Calculated properties

## NiSbSe (Pmn21)
DFT (LDA) results
unit cell volume: 111.7 Å³
number of atoms in the cell: 6

## cubic VCr (Fd-3m)
DFT-r2SCAN results
unit-cell volume (16 atoms): 198.2 Å³